Simulation summary

When Cu3Nb2O8 (P-1) is calculated with DFT-r2SCAN, the ρ is 5.59 g/cm^3, the formation energy with respect to competing phases is 24 meV per atom and the E$_{coh}$ is 5.52 eV atom⁻¹.